Computed values

* CaAl2O(BO3)2 (space group R-3c, no. 167), H in an interstitial position, Δμ at the growth limit of lowest defect ΔHf: r²SCAN with HSE06 band edges E_form (EF at midgap) 0.95 eV
* TiSnO4 (space group I41md, no. 109), N substituting for O, Wyckoff site 8b, x = 0, y = 0.2, z = 0.24, growth conditions minimizing the defect formation energy: r²SCAN with HSE06 band edges E_form (EF at midgap) 2.89 eV